{"compound": "rock-salt VN", "space_group": "Fm-3m", "system": "dilute Ga solute", "method": "DFT-r2SCAN", "remark": "it replaces V; with a chemical potential of -1.42 eV for the replaced atom", "solution enthalpy referenced to the pure solute element [eV]": 1.26}
{"compound": "Mn3B4", "space_group": "Immm, No. 71", "system": "dilute Ga dopant", "method": "DFT-r2SCAN", "remark": "it replaces Mn; with a chemical potential of -0.86 eV for the replaced atom", "solution enthalpy referenced to the pure solute element [eV]": 1.90}
{"compound": "Hf3Al3C5", "space_group": "P63/mmc, No. 194", "system": "dilute Si dopant", "method": "DFT-r2SCAN", "remark": "it replaces Al; with a chemical potential of -0.42 eV for the replaced atom", "solution enthalpy referenced to the pure solute element [eV]": 0.21}
{"compound": "PtTe", "space_group": "R-3m, No. 166", "system": "dilute Co dopant", "method": "r2SCAN+rVV10", "remark": "it replaces Pt; with a chemical potential of -0.08 eV for the replaced atom", "solution enthalpy referenced to the pure solute element [eV]": 1.14}